First-principles data

[GAM] Ir8Li3ZnGe4 (space group I4/mmm): V/N = 13.3 Å^3/atom
[r²SCAN+rVV10] NaNb6Te6Se2 (space group P-3, No. 147): crystallographic density Dx = 7.30 g/cm³, energy above the convex hull of competing phases = 23 meV atom⁻¹, cohesive energy per atom = 4.84 eV per atom, density of states at the Fermi level = 0.29 per eV per atom